First-principles data

We ran r²SCAN on MgNiRuGe (F-43m) and found that its formation enthalpy is -0.2 eV atom⁻¹.
We ran vdW-DF on Ta$_3$WMo$_8$ intermetallic (P1) and found that its density of states within about 0.4 eV of the Fermi energy is 0.521 states/eV per atom.
We ran r2SCAN+rVV10 on SrCaBi intermetallic (P4/nmm) and found that its rigidity modulus is 23.7 GPa, its Young's modulus of elasticity is 57.0 GPa, its Poisson ratio is 0.20, its theoretical density is 5.26 g/cm3, its bulk modulus −V(∂P/∂V) is 31.9 GPa and its universal anisotropy index (5G_V/G$_R$ + K$_V$/K$_R$ − 6) is 0.23.
We ran r2SCAN+rVV10 on cubic CoGa (110) on a W (110) (Im$\bar{3}$m) substrate, coincidence cell 2 and found that its work of separation is 4.21 J/m², its minimum interfacial distance is 2.43 Å and its contact potential difference Φ(CoGa) − Φ(W) is -0.0113 eV.
When Bi$_2$Ge$_2$Se$_5$ (P$\bar{3}$m1) is calculated with r2SCAN + SOC (remark: The undoped crystal's own electrons and holes change the coefficient by 10 μV/K or more up to 10¹⁹ per cm³ at 600 K and up to 10²⁰ at 900 K, and the second set's often at heavier doping and lower temperature too. Those values hang on the gap, and on giving electrons and holes the same relaxation time. r2SCAN usually makes a gap too narrow. HSE06 gives these bands a gap of 0.39 eV), the intrinsic Seebeck coefficient at 600 K is 97 μV K⁻¹ and the intrinsic Seebeck coefficient at 900 K is 74 μV K⁻¹.
We ran r2SCAN shifted to the HSE06 gap on Ba(O$_2$)$_2$ (barium superoxide) (C2) and found that its refractive index extrapolated to infinite wavelength is 1.84, its ε$_{inf}$ is 3.37, its n(589 nm) is 2.05, its long-wavelength Δn is 0.218, its optical birefringence at 589 nm is 0.310 and its absorption threshold for vertical transitions at α = 1 μm⁻¹ is 2.37 eV.
We ran r2SCAN with HSE06 band edges on N at the O position in Lu$_2$Ge$_2$O$_7$ (lutetium pyrogermanate) (P$\bar{1}$) (site 2i at 0.04 0.9 0.64) and found that its number of unpaired spins in charge state +3 is 0.00, its number of unpaired spins in charge state +2 is 1, its number of unpaired spins in charge state +1 is 0.00, its number of unpaired spins in charge state 0 is 1 and its number of unpaired spins in charge state -1 is 0.00.
We ran HSE06 on F at the O position in bismuth gallium oxide Bi$_{25}$GaO$_{39}$ (P1) (site 1a at 0.97 0.59 0.1) and found that its (+1/-1) charge transition level above the VBM is 3.10 eV and its (+1/-1) charge transition level below the CBM is 0.32 eV.
We ran r2SCAN+DMFT at 600 K on the cesium iridium oxide Cs$_3$IrO$_4$ (Pnma) (double counting: following, bands: r2scan, kelvin: 600) and found that its spectral weight on magnetic ions normalised to the total at the poorer edge of the DMFT energy gap, assigned 0 if there is no gap or a broad band sets it is 0.00 %.
We ran r²SCAN on the silver manganese palladium oxide Ag$_3$MnPd$_3$O$_8$ (C2/m) and found that its O 2p orbital occupancy per atom is 4.9 and its occupied O 2p band center relative to the Fermi level is -4.77 eV.
When cubic ErMg (100) on a tetragonal BaSrTi$_2$O$_6$ (110) [perovskite (100)] substrate is calculated with r2SCAN+rVV10 (remark: this method failed a lab check: work of separation), the work of separation is 2.86 J/m².
When FeCo$_7$ intermetallic (Cmmm) is calculated with r²SCAN, the reflectance at 450 nm is 55 %, the reflectance at 550 nm is 64 %, the reflectance at 633 nm is 64 % and the reflectance at 650 nm is 64 %.
We ran r²SCAN on ilmenite-type zinc metastannate (R$\bar{3}$) and found that its ν of the strongest IR band is 457 cm-1, its absolute infrared intensity of the most intense band is 1126 km/mol, its ΣI_IR is 3253 km/mol and its highest infrared-active longitudinal optical mode frequency is 649 cm-1.
We ran r2SCAN+SOC on Si substituting for Ga (next to 3 As and 1 P) in InGa3PAs3 (Pmm2) (1 in 12) (remark: doubtful) and found that its ΔE$_{sub}$ is 1.8 eV.
When the manganese iron germanide Mn$_2$FeGe$_3$ (Cmmm) is calculated with r²SCAN, the Mn 3d orbital occupancy per atom is 5.9, the occupied Mn 3d band center relative to the Fermi level is -2.57 eV, the Fe 3d orbital occupancy per atom is 6.9, the occupied Fe 3d band center relative to the Fermi level is -2.60 eV, the Ge 4s orbital occupancy per atom is 1.5 and the occupied Ge 4s band center relative to the Fermi level is -9.30 eV.
When Sc11In9Ga4 (Cmmm) is calculated with r²SCAN, the formation enthalpy is -0.6 eV atom⁻¹.
When ordered ScPt$_2$Sn$_{0.5}$Si$_{0.5}$ (Amm2) is calculated with r²SCAN, the Sc-3d N(E$_F$) per eV per Sc atom is 0.27, the Pt-5d N(E$_F$) per eV per Pt atom is 0.17, the Sn-5s N(E$_F$) per eV per Sn atom is 0.031, the Sn-5p N(E$_F$) per eV per Sn atom is 0.24 and the Si-3p N(E$_F$) per eV per Si atom is 0.26.
We ran derived from HSE06, and from the Bethe-Salpeter equation (on r2SCAN's bands, from G0W0's gap), with any spin-orbit correction on Al$_2$Dy$_4$LiO$_{12}$Ta (P$\bar{1}$) (gap: G0W0) and found that its first bright exciton energy with spin-orbit correction is 5.45 eV.
When F$_4$NpO$_2$Tl$_2$ (C2/m) is calculated with HSE06, the calculated smallest direct band-gap energy E$_g$,dir is 3.90 eV.
When Ti at the Ta position in double perovskite O$_6$ScSr$_2$Ta (P2$_1$/c) (in the growth that favours it most) is calculated with r2SCAN with HSE06 band edges (remark: further charges may be stable), the defect formation energy at mid-gap is -0.45 eV.
When the potassium thallium osmium oxide K$_3$Tl$_3$OsO$_8$ (C2/m) is calculated with r2SCAN shifted to the HSE06 gap, the refractive index extrapolated to infinite wavelength is 2.90, the ε$_{inf}$ is 8.41, the long-wavelength Δn is 1.541, the optical birefringence at 589 nm is 0.904, the absorption threshold for vertical transitions at α = 1 μm⁻¹ is 1.28 eV and the calculated absorption edge offset above E$_g$ is 0.09 eV.
We ran r²SCAN on the (111) surface of ErP (Fm-3m) (ending in half a plane of Er over P) and found that its electron work function is 1.9 eV.
When La$_4$N$_2$Te$_3$ (C2/c) (on the lattice of La4N2Se3) is calculated with HSE06 (remark: without LO-TO splitting), the highest optical phonon frequency at Γ is 543 cm-1.
When monoclinic ZnSiO$_3$ (110) on an orthorhombic MoO$_3$ (100) substrate is calculated with r2SCAN+rVV10, the work of separation is 0.282 J/m², the minimum interfacial distance is 2.16 Å and the interface dipole is 0.751 eV.